DFT results

tetragonal AgCd2GaTe4 in I-42m, #121 by AM05 → unit cell volume (Z = 2) 517.7 Å³
cubic Ag7Ge in Fm-3m, #225 by GFN1-xTB (tight binding) → unit cell volume (Z = 4) 596.9 Å³, volume per atom 18.65 Å³
monoclinic Se4SnY2 in C2/m, #12 by r2SCAN+rVV10 → unit cell volume 409.1 Å³, number of formula units Z 2
zinc-blende ZnSe in F-43m by r2SCAN+rVV10 → unit cell volume 179.4 Å³, number of formula units Z 4, volume per atom 22.43 Å³
trigonal Pt3Se10Ti2 in P-3m1, #164 by GFN1-xTB (tight binding) → unit cell volume 280.9 Å³, number of formula units Z 1
rhombohedral AsPd2Se3Te3 in R3, #146 by LDA → unit cell volume (hexagonal axes, Z = 3) 583.2 Å³
tetragonal HgNa2S4Si in I-42m, #121 by AM05 → unit cell volume (16 atoms) 388.0 Å³, volume per atom 24.25 Å³
tetradymite (Bi2STe2) in R-3m, #166 by r2SCAN+rVV10 → unit cell volume (hexagonal axes, Z = 3) 479.1 Å³
hcp Al in P63/mmc by GGA-PBEsol → unit cell volume (2 atoms) 32.71 Å³
Ru4AlGe3 in P4/mmm by r²SCAN → unit cell volume (8 atoms) 107.9 Å³
orthorhombic Ge2KN3 in Cmc21, #36 by HSE06+D3 → unit cell volume (24 atoms) 304.8 Å³
cubic PoY in Fm-3m, #225 by optPBE-vdW → unit cell volume (8 atoms) 257.7 Å³